r2SCAN gives NaSi2N3 (space group Cmc21) (T = 600 K) a percentage ratio of third-order to harmonic forces under classical thermal sampling of 17, a four-phonon share of heat-carrying phonon scattering in per cent of 10 and a coherence contribution to lattice thermal conductivity in percent of 4.
r²SCAN+rVV10 gives Ba2Ga2As2P (space group C2/m) an absorptive part of the interband relative permittivity at 0.5 eV of 1.9, an absorptive part of the interband relative permittivity at 0.75 eV of 5.8, an absorptive part of the interband relative permittivity at 1 eV of 3.5, an absorptive part of the interband relative permittivity at 1.25 eV of 3.4, an absorptive part of the interband relative permittivity at 1.5 eV of 8.6 and an absorptive part of the interband relative permittivity at 2 eV of 10.
r²SCAN+rVV10 predicts that Rb4K2SbAs (space group P-6m2) has an antimony electric field gradient (Vzz) of 4.99 ×10²¹ V/m², an asymmetry parameter of the electric field gradient at Sb of 0.00, an unsigned quadrupole coupling constant (QCC) of Sb of 65.6 MHz, a highest pure quadrupole resonance frequency of antimony of 19.7 MHz, an arsenic electric field gradient (Vzz) of 0.30 ×10²¹ V/m² and an asymmetry parameter of the electric field gradient at As of 0.00.
r²SCAN+rVV10 gives C9H9Br2CuN2 (space group C2/m) an electron effective mass along a direction 18° from [10−1] of 3.0 m_0, an electron effective mass along b of 4.5 m_0 and a conduction-band effective mass along the [101] axis of 14 m_0.
r2SCAN gives half-Heusler LuPtSb (space group F-43m) (remark: without LO-TO splitting) a top zone-centre optical mode of 147 cm-1.
optB86b-vdW predicts that 1T-PtSe2 has an energy barrier for interlayer sliding of 8.21 meV Å⁻² and a sliding barrier ΔE_slide (larger value if there are two inequivalent gaps) of 8.21 meV Å⁻².
r²SCAN+rVV10 shifted to the HSE06 gap predicts that HfSnF6 (space group P2/c) has a refractive index along the b axis at 589 nm of 1.73, a RI at 589 nm (almost normal to the bc plane) of 1.76 and a RI at 589 nm (3° from the c axis) of 1.80.
r2SCAN predicts that LaSnSi (space group Cmcm) has a silicon electric field gradient (Vzz) of -2.23 ×10²¹ V/m² and an asymmetry parameter of the electric field gradient at Si of 0.35.
r²SCAN shifted to the HSE06 gap with spin–orbit coupling gives Ca4BiAsI2 (space group P2/m) a n(0) of 2.53, an ε∞ of 6.41, a RI at 589 nm of 2.95, a static electronic birefringence of 0.056, a Δn(589 nm) of 0.272 and an E_onset (direct absorption, α = 1/μm) of 1.59 eV.
r2SCAN predicts that ZrTiCoPd (space group P4mm) has a density of electronic states at εF of 0.58 per eV per atom.
r2SCAN predicts that Co2FeGa (space group Fm-3m) has a crystal density of 8.86 g/cm^3, a decomposition energy ΔEd (compound minus competing phases) of -14 meV per atom, a cohesive energy (E_coh) of 4.49 eV/atom and a density of states at the Fermi level of 0.34 per eV per atom.
r2SCAN gives Zr3(AsO4)4(O2)2 (space group P-1) a magnetic moment per atom of 0.00 μB/atom.
HSE06 with spin–orbit coupling gives electrons as charge carriers in GeSiO4 (space group P3121) a largest ratio of power factor to scattering time at 300 K of 2.9 ×10¹⁰ W/(m K² s), a largest ratio of power factor to scattering time at 600 K of 8.1 ×10¹⁰ W/(m K² s) and a largest ratio of power factor to scattering time at 900 K of 14 ×10¹⁰ W/(m K² s).
r2SCAN gives YCuSnSe3 (space group Cmcm) an yttrium electric field gradient (Vzz) of -0.91 ×10²¹ V/m², an asymmetry parameter of the electric field gradient at Y of 0.98, a copper electric field gradient (Vzz) of 1.09 ×10²¹ V/m², an asymmetry parameter of the electric field gradient at Cu of 0.14, an unsigned quadrupole coupling constant (QCC) of Cu of 5.77 MHz and a highest pure quadrupole resonance frequency of copper of 2.90 MHz.
r²SCAN+U shifted to the HSE06 gap predicts that K2PaV2O7 (space group C2/m) has a theoretical offset of the absorption onset above the band gap of 0.21 eV, an E_onset (direct absorption, α = 10/μm) of 1.44 eV and an ideal PCE at 0.5 μm absorber thickness (direct transitions only) of 25.8 %.
r2SCAN gives Sc3Ag4Si4 (space group Immm) a real permittivity ε′ at 633 nm of 8.5 and an imaginary part of the dielectric function at 633 nm of 24.